Simulation summary

| Compound | Symmetry | Method | Result | experimental value |
|---|---|---|---|---|
| V3Sn | Cmcm | DFT-r2SCAN | energy of cohesion 4.43 eV per atom; N(E_F) 0.77 per eV per atom; Sommerfeld constant without mass enhancement 7.24 mJ/(mol K²); mass density 7.28 g/cc; heat of formation with spin-orbit effects included -0.115 eV per atom | V3Sn (cubic, Pm-3n): formation enthalpy -66.9 kJ/mol, or -0.173 eV/atom (298 K) |
| BaNiRh2 | R3m | DFT-r2SCAN | energy of cohesion 4.49 eV per atom; N(E_F) 0.93 per eV per atom; Sommerfeld constant without mass enhancement 8.72 mJ/(mol K²); mass density 7.49 g/cc | - |
| Ti3NbMn4 | Pmmm | DFT-r2SCAN | energy of cohesion 4.26 eV per atom; N(E_F) 0.70 per eV per atom; Sommerfeld constant without mass enhancement 13.28 mJ/(mol K²); mass density 6.90 g/cc | - |
| AuIn5 | C2/m | DFT-r2SCAN | energy of cohesion 2.65 eV per atom; N(E_F) 0.43 per eV per atom; Sommerfeld constant without mass enhancement 6.00 mJ/(mol K²); mass density 8.49 g/cc; heat of formation with spin-orbit effects included -0.088 eV per atom | - |
| Cr5CoRh6 | Immm | DFT-r2SCAN | energy of cohesion 4.69 eV per atom; N(E_F) 0.87 per eV per atom; Sommerfeld constant without mass enhancement 24.6 mJ/(mol K²); mass density 9.71 g/cc | - |
| CePt2Sn2 | P4/nmm | DFT-r2SCAN | energy of cohesion 5.28 eV per atom; N(E_F) 0.58 per eV per atom; Sommerfeld constant without mass enhancement 6.80 mJ/(mol K²); mass density 11.33 g/cc; heat of formation with spin-orbit effects included -0.886 eV per atom | CePt2Sn2 (phase not stated): Sommerfeld coefficient 3500 mJ/(mol K²) (above the Neel temperature) |
| Mn2Ir | Pnma | DFT-r2SCAN | energy of cohesion 4.89 eV per atom; N(E_F) 0.65 per eV per atom; Sommerfeld constant without mass enhancement 4.62 mJ/(mol K²); mass density 11.85 g/cc; heat of formation with spin-orbit effects included -0.359 eV per atom | - |
| V3Fe2Al2 | R-3m | DFT-r2SCAN | energy of cohesion 4.60 eV per atom; N(E_F) 0.42 per eV per atom; Sommerfeld constant without mass enhancement 7.00 mJ/(mol K²); mass density 5.89 g/cc | - |